Simulation summary

Q: What does r²SCAN give for Y₃CuP₃ (space group P6₃/mmc)?
A: The calculated energy gap is 0.00 eV.

Task: estimate the r²SCAN result for Ir₄In₃Pb₃ (space group P2/m) (1 + 1 superlattice).
Answer: formation enthalpy 0.04 eV atom⁻¹

Task: estimate the r²SCAN result for MgSi (space group P2₁/m).
Answer: unscreened Drude plasma energy 3.14 eV, lowest of the three principal unscreened plasma energies 2.26 eV, position of the lowest plasmon resonance 14.93 eV, absorptance averaged over the solar spectrum in the opaque limit 48 %, visible light transmittance of a 10 nm film 17 % and hyperbolic window width 0.03 eV

Task: estimate the r²SCAN result for Co₂ZnIn (space group Pmmm).
Answer: density of states at the Fermi energy 0.36 per eV per atom

Q: What does r²SCAN+rVV10 give for Rb₂Y₂TeSe₃ (space group P3m1)?
A: The hull distance is 13 meV/atom, the cohesive energy per atom is 4.55 eV atom⁻¹, the density ρ is 4.67 g/cm³ and the ΔE_f with SOC is -1.931 eV atom⁻¹.

Q: What does r²SCAN give for B2 YZn?
A: The ε_2^inter(3 eV) is 13 and the ε_2^inter(5 eV) is 4.3.

Task: estimate the r²SCAN result for Y6AgGe2S14 (space group P1).
Answer: m_e* at 7° from [110] 12 m0, m_e* at 11° from [101̄] 14 m0 and m_e* at 12° from [11̄1] 30 m0

Q: What does r²SCAN+rVV10 give for FrGdTe₄ (space group P4/nbm)?
A: The m_e* (DOS) is 2.0 m0, the effective density of states at the conduction band edge at 300 K is 7e+19 per cm³, the energy distance to the next-lowest conduction band with the same spin orientation is 0.00 eV, the hole effective mass is 0.47 m0, the valence-band density-of-states effective mass is 1.2 m0 and the VB effective density of states at 300 K is 3.1e+19 per cm³.

Q: What does r²SCAN+rVV10 give for Ag₂AuSiTe₄ (space group I4̄2m)?
A: The reflectivity (450 nm) is 30 %, the reflectivity (550 nm) is 28 %, the reflectivity (633 nm) is 29 % and the reflectivity (650 nm) is 29 %.

Q: What does r²SCAN give for ZnBe₂Se₃ (space group Cc)?
A: The ε(0) is 8.3.

Q: What does r²SCAN+U+rVV10 give for Cs₃NaCr₂Br₉ (space group P3̄m1)?
A: The cesium 5p occupation number per atom is 6.0, the occupied Cs 5p band center relative to the valence band maximum is -7.66 eV, the chromium 3d occupation number per atom is 4.6, the occupied Cr 3d band center relative to the valence band maximum is -2.79 eV, the bromine 4p occupation number per atom is 5.6 and the occupied Br 4p band center relative to the valence band maximum is -2.63 eV.

Task: estimate the vdW-DF-C09 result for W₃Rh₂Pt (space group P3m1).
Answer: mean density of states in a window of roughly ±0.2 eV centred on E_F 0.922 states/eV per atom

Task: estimate the r²SCAN result for Zr₅TiTa₂N₂ (space group I4/mmm).
Answer: mean density of states in a window of roughly ±0.4 eV centred on E_F 0.668 states/eV per atom

Task: estimate the r²SCAN+rVV10 with HSE06 band edges result for the Va_Sb defect in Ge₂Sb₂Se₅ (space group P3̄m1) (remark: Its formation energy is below zero at every Fermi level, so either the crystal takes up this defect in bulk, or a competing phase that would limit it isn't listed).
Answer: (0/-) charge transition level above the VBM 0.00 eV, (0/-) charge transition level below the CBM 0.46 eV, (-/2-) charge transition level above the VBM 0.00 eV, (-/2-) charge transition level below the CBM 0.46 eV, (2-/3-) charge transition level above the VBM 0.01 eV and (2-/3-) charge transition level below the CBM 0.45 eV

Q: What does r²SCAN+rVV10 give for NiS₆F₂ (space group C2/m)?
A: The electron effective mass m* along a direction tilted 13° from the reciprocal axis a* is 0.66 m0, the electron mass parallel to the b-axis is 1.7 m0 and the electron effective mass in a direction tilted 13 degrees from the c axis is 8.1 m0.

Task: estimate the r²SCAN+SOC result for electrons in Ga2TeS4 (space group I4/m).
Answer: peak thermoelectric power factor per relaxation time at 300 K 19 ×10¹⁰ W/(m K² s), peak thermoelectric power factor per relaxation time at 600 K 40 ×10¹⁰ W/(m K² s) and peak thermoelectric power factor per relaxation time at 900 K 49 ×10¹⁰ W/(m K² s)